According to DFT-LDA, InAg (space group No. 164) has a unit-cell volume of 78.27 Å³ and a number of formula units Z of 2.
According to PET-OMAD-S (machine-learned potential), CuBaSbF (space group No. 129) (remark: doubtful: it relaxed to a cell whose proportions differ from the given one's by over 8%) has a unit-cell volume (Z = 2) of 177.8 Å³.
At the HSE level, ThSeS (space group No. 62) shows a unit-cell volume (Z = 4) of 283.1 Å³ and a volume per atom of 23.59 Å³.
At the MACE-MPA-0 (machine-learned potential) level, BiTaAs₂O₁₀ (space group No. 6) shows a unit-cell volume (14 atoms) of 190.6 Å³.
At the GGA-PBEsol level, Zn₈La₂SrBa₅ (space group No. 139) shows a unit-cell volume of 941.4 Å³, a number of formula units Z of 2 and a volume per atom of 29.42 Å³.
At the GGA-PBEsol level, MoGeSi (space group No. 15) shows a unit-cell volume (Z = 4) of 168.7 Å³ and a volume per atom of 14.06 Å³.
At the TM level, Al₂SiSe (space group No. 166) shows a unit-cell volume (hexagonal axes, 12 atoms) of 214.4 Å³.
At the vdW-DF-C09 level, BaSi₂ (space group No. 12) shows a unit-cell volume of 298.6 Å³, a number of atoms in the cell of 12 and a volume per atom of 24.88 Å³.
At the r²SCAN+D3(BJ) level, GaIn₃SbAs₃ (space group No. 160) shows a unit-cell volume (hexagonal axes) of 676.2 Å³, a number of formula units Z of 3 and a volume per atom of 28.18 Å³.
At the r²SCAN+rVV10 level, HfBiYO₅ (space group No. 14) shows a unit-cell volume (32 atoms) of 451.2 Å³ and a volume per atom of 14.10 Å³.
At the r²SCAN level, MnCu₁₁As₄S₁₃ (space group No. 82) shows a unit-cell volume of 1060 Å³, a number of atoms in the cell of 58 and a volume per atom of 18.28 Å³.
At the GGA-PBEsol level, Bi₂GaIn (space group No. 160) shows a unit-cell volume (hexagonal axes) of 1671 Å³ and a number of formula units Z of 12.
At the GGA-PBEsol level, rocksalt CdS (space group No. 225) shows a unit-cell volume (Z = 4) of 157.2 Å³.
At the r²SCAN+rVV10 level, NiPt₂ (space group No. 164) shows a unit-cell volume (3 atoms) of 41.90 Å³.
According to HSE, CdBa₂P₂ (space group No. 36) has a unit-cell volume of 612.4 Å³ and a number of atoms in the cell of 20.
At the GGA-PBE level, CsSr2AsI2 (space group P-6m2) shows a unit-cell volume of 255.5 Å³ and a number of atoms in the cell of 6.
According to GGA-PBEsol, LaCaAsS (space group No. 160) has a unit-cell volume (hexagonal axes) of 310.3 Å³ and a number of formula units Z of 3.
According to vdW-DF3-opt2, B20 FeGe (space group No. 198) has a unit-cell volume of 99.20 Å³ and a number of atoms in the cell of 8.
At the DFT-LDA level, β-AlCo shows a unit-cell volume of 21.80 Å³ and a number of atoms in the cell of 2.
According to GFN1-xTB (tight binding), ε-CoSi has a unit-cell volume of 91.88 Å³ and a number of atoms in the cell of 8.
According to r²SCAN+U, NpK₃O₂F₅ (space group No. 141) has a unit-cell volume of 1521 Å³, a number of formula units Z of 8 and a volume per atom of 17.28 Å³.
According to r²SCAN, trirutile TiLi₂F₆ has a unit-cell volume of 189.7 Å³ and a number of formula units Z of 2.
At the GGA-PBEsol level, Pd₆Ti₂HfZr₃ (space group No. 65) shows a unit-cell volume of 409.5 Å³ and a number of formula units Z of 2.
At the GFN1-xTB (tight binding) level, CSi₉ (space group No. 160) shows a unit-cell volume (hexagonal axes) of 593.9 Å³ and a number of formula units Z of 3.
At the r²SCAN level, PbPd₂La₂ (space group No. 127) shows a unit-cell volume (Z = 2) of 253.0 Å³.
According to r²SCANh, ScYLi₂O₄ (space group No. 119) has a unit-cell volume of 182.2 Å³ and a number of formula units Z of 2.
According to r²SCAN+D3(BJ), Ga₂Na₂SSe₃ (space group No. 160) has a unit-cell volume (hexagonal axes) of 602.9 Å³, a number of formula units Z of 3 and a volume per atom of 25.12 Å³.
According to PET-OMat-S (machine-learned potential), HfFe2Sn (space group Fm-3m) has a unit-cell volume of 237.5 Å³ and a number of formula units Z of 4.
According to r²SCAN, Al₂MgGeAs₄ (space group No. 82) has a unit-cell volume (16 atoms) of 379.5 Å³.
At the PET-OMat-S (machine-learned potential) level, Cu₃FeC₆N₆ (space group No. 162) (remark: doubtful: it relaxed to a cell whose proportions differ from the given one's by over 8%) shows a unit-cell volume of 277.4 Å³ and a number of atoms in the cell of 16.
At the GFN1-xTB (tight binding) level, Si₂GeC (space group No. 115) shows a unit-cell volume of 65.23 Å³ and a number of formula units Z of 1.
At the BEEF-vdW level, NiNa₅S₄ (space group No. 121) shows a unit-cell volume (20 atoms) of 475.0 Å³.